First-principles data

tetragonal Fe4MnPdPt4Ni2 (space group P4mm) by HSE06 (remark: another spin order may be lower) => magnetic moment 21.11 μB/formula unit
Cu3I2Cl (space group Pnnm) by r2SCAN+rVV10 => total spin moment 0.00 μB/formula unit
monoclinic Ba2CuTeO6 (space group C2/m) by vdW-DF-cx (remark: in its own antiferromagnetic order) => total spin moment 0.00 μB/formula unit
monoclinic gadolinium tungstate (space group C2/c) by r2SCAN => magnetic moment 14.00 μB per formula unit
tetragonal ScTiCo4Al2 (space group P4/mmm) by BLYP (remark: other calculations of this phase find no net moment) => magnetic moment 0.92 μB per formula unit
orthorhombic YRuB2 (space group Pnma) by PBE => magnetic moment per formula unit 0.00 μB
Ta2W3Mo2 (space group R-3m) by r2SCAN => net moment 0.00 μB/formula unit
tetragonal NaCaMgHfCo3Si3 (space group P4/nmm) by r2SCAN+rVV10 (remark: the magnetic order is undecided) => total spin moment 0.19 μB per formula unit
trigonal ZrNb2MoS8 (space group P3m1) by r2SCAN+D3(BJ) (remark: doubtful: two programs disagree under rVV10; another spin order may be lower) => total magnetic moment per formula unit 1.61 Bohr magnetons
tetragonal copper thiogallate (space group P-42c) by r2SCAN => total magnetic moment per formula unit 0.00 Bohr magnetons
cubic ZrRhCo4 (space group F-43m) by OFR2 => net magnetic moment 6.54 μB per formula unit
orthorhombic RbMnWBr6 (space group Pmma) by r2SCAN+U+rVV10 => net moment per formula unit 8.00 μB